Computed values

## LaSF(001) (P4/nmm) with a HfSiS(001) (P4/nmm) overlayer
r2SCAN+rVV10 results
shortest distance across: 3.25 Å
interface dipole: -0.0851 eV

## CaLa2YSb4 in P2/m
r2SCAN+rVV10 results
wavelength (dip in reflectance): 500 nm
reflectance (dip in reflectance): 27 %

## Li5NCl2 in R-3m
DFT (r2SCAN) results
remark: without LO-TO splitting
highest zone-center phonon: 666 cm⁻¹

## amorphous Ge23As28Se32S17 (at.%)
r2SCAN+rVV10 results
remark: a learned potential made the glass
harmonic heat capacity (500 K): 0.355 J/(g K)
harmonic heat capacity (600 K): 0.358 J/(g K)

## MoErO4F in P21/c, #14, at T = 300 K
DFT (r2SCAN) results
cubic forces at classical thermal displacements percent of harmonic: 14
four phonon percent of heat carrying phonons scattering: 14
tunnelling percent of conductivity: 13

## LaPdAuAg in R3m, neutral Pd vacancy, 32-atom cell, from the pure elements
DFT (r2SCAN) results
formation energy: 0.8 eV

## Al6P2AsSb3 in P3m1, #156, (11-20)-plane biaxial strain: +3%
DFT (r2SCAN) results
remark: without LO-TO splitting
highest zone-center phonon: 414 cm⁻¹

## Ni4Ge3As9 in Cm, #8
DFT (r2SCAN) results
mean Bader basin volume (Ni): 12.3 Å³
mean Bader basin volume (Ge): 18.5 Å³
mean Bader basin volume (As): 19.9 Å³

## ZnCl2 in P-3m1
r2SCAN+rVV10 results
formation energy: -1.4 eV per atom
observed: ZnCl2 (ZnCl2 type): formation enthalpy = -415 kJ/mol

## YAgTlCl5 in C2/c, #15
r2SCAN+rVV10 results
energy above hull: 52 meV/atom
cohesive energy: 3.85 eV/atom
density: 4.29 g/cm³
formation energy with spin-orbit coupling: -1.777 eV/atom

## Cu2ScO4 in C2/c, (110) surface, ending in half a plane of Cu over ScO, from the bulk band edges
hybrid DFT (HSE06) results
surface electron affinity: 6.0 eV

## Ba6AsSe3S2 in C2/m, #12
r2SCAN+rVV10 results
volume: 35 Å³ per atom

## Ag4Y3Gd in P4/mmm, #123
DFT (r2SCAN) results
electrons per atom (filled shells, Gd 5d): 2.2
band centre from the Fermi level (filled shells, Gd 5d): -1.91 eV
electrons per atom (filled shells, Gd 4f): 7.0
band centre from the Fermi level (filled shells, Gd 4f): -5.90 eV
electrons per atom (filled shells, Y 4d): 2.1
band centre from the Fermi level (filled shells, Y 4d): -1.90 eV

## ilmenite-type lithium metaniobate, O-site vacancy (VO)
r2SCAN with HSE06 band edges results
remark: further charges may be stable
zero phonon line (hole capture at charge +1): 3.81 eV
relaxation energy (hole capture at charge +1): 1.44 eV
mean phonon energy (hole capture at charge +1): 52 meV
lower bound on the Huang Rhys factor (hole capture at charge +1): 27.5

## Eu2BN2Br in R-3m, #166
DFT (r2SCAN) results
electron effective mass: 0.54 electron masses

## MnIr5Al6 in Cmmm
DFT (r2SCAN) results
sizes of spin moments (with spin-orbit coupling, Mn): 1.63 μB